formula  symmetry  theory  result
orthorhombic RhB₂  Pmmn, #59  TM  density of states within about 0.2 eV of the Fermi energy 0.512 states/eV per atom
monoclinic Fe₂IrBr₈  Cm, #8  DFT-HSE06  largest absolute integrated magnetization in any Fe atomic sphere 3.88 Bohr magnetons; largest absolute integrated magnetization in any Br atomic sphere 0.19 Bohr magnetons
antifluorite rubidium oxide  -  r2SCAN+rVV10  energy spacing of the two uppermost valence bands 0.00 eV
triclinic C₁₄H₁₂N₆S₂  P1̄, #2  r2SCAN+rVV10  hole effective mass mh* at 13° to the [11̄0] axis 3.9 mₑ; effective hole mass along a direction 28° from the a axis 20 mₑ